First-principles data

DFT (r2SCAN) run on MoMn2GaN (P4/mmm) finished: field gradient Vzz (N) = -1.94 ×10²¹ V/m², field gradient's asymmetry (N) = 0.44, quadrupole coupling size (N) = 0.961 MHz, highest NQR line (N) = 0.828 MHz
DFT (PBEsol) run on Cs3SeO4H (P-43m) finished: electron effective mass = 0.70 m_e
r²SCAN+rVV10 run on trigonal dititanium oxide (01-11)/tetragonal CuBS2(110) junction finished: shortest distance across = 2.31 Å, interface dipole = -0.76 eV
DFT (r2SCAN) run on monoclinic Na2MnSn2S6 (C2/m) finished: electron effective mass = 0.85 m_e
DFT (r2SCAN) run on orthorhombic Zr2S (Pnnm), for T = 600 K finished: median speed (heat carriers along the best direction) = 2.4 km/s, median lifetime (heat carriers along the best direction) = 6.6 ps
r²SCAN with HSE06 band edges run on KAg5S3 (P-62c), N on S's site, site 6h at 0.45 0.22 0.25, in the growth that favours it most finished: formation energy with Fermi level at valence band top (charge +1) = 4.26 eV, formation energy with Fermi level at valence band top (charge 0) = 4.30 eV, formation energy with Fermi level at valence band top (charge -1) = 5.26 eV
DFT (r2SCAN) run on K2Mg(SO4)2·6H2O (P21/c) finished: electron density of states mass = 0.54 m_e, effective density of conduction states at 300 K = 9.8e+18 per cm³, distance to the next conduction band = 0.86 eV, hole density of states mass = 42 m_e, effective density of valence states at 300 K = 6.9e+21 per cm³, distance to the next valence band = 0.00 eV
DFT (r2SCAN) run on monoclinic RaTi(PO4)2 (C2/m) finished: energy above hull = 0.0 meV/atom, cohesive energy = 5.93 eV/atom, density = 4.46 g/cm³, formation energy with spin-orbit coupling = -2.954 eV/atom
DFT (r2SCAN) run on tetragonal Zr5BiP2 (I4/mcm) finished: states at the Fermi level = 0.48 per eV per atom
r²SCAN+rVV10 run on Ti2AsSe2 (R-3m) finished: bulk modulus = 51 GPa
AM05 run on tetragonal Ru2NiAl3 (P4/mmm), +0.8% [001] uniaxial strain finished: volume = 12.8 Å³/atom
DFT (r2SCAN) run on hexagonal Sc3RuRh2Ga3 (P-62m) finished: mean Bader basin volume (Sc) = 10.6 Å³, mean Bader basin volume (Ru) = 20.5 Å³, mean Bader basin volume (Rh) = 23.1 Å³, mean Bader basin volume (Ga) = 16.6 Å³
r²SCAN+rVV10 with HSE06 band edges run on P-3m1 Ag2F(10-10) on P42/nmc ZrO2(001) (remark: this method failed a lab check: a barrier's change between two metals on one substrate) finished: electron barrier = 2.79 eV, hole barrier = 2.90 eV
r²SCAN with HSE06 band edges run on monoclinic Ag4CdSi2S7 (Cc), Si vacancy (V_Si), 4a position with (x, y, z) = (0.14, 0.19, 0.72) finished: transition level above valence band (-2/-4) = 2.29 eV, transition level below conduction band (-2/-4) = 0.09 eV
DFT (r2SCAN) run on monoclinic InIrO4 (P2/c) finished: magnetic moment = 0.00 μB/atom
hybrid DFT (HSE06) run on tetragonal LaIrCoP2 (I-4m2) finished: elastic constant C33 = 167.4 GPa, elastic constant C44 = 18.85 GPa, Poisson's ratio (Hill average) = 0.351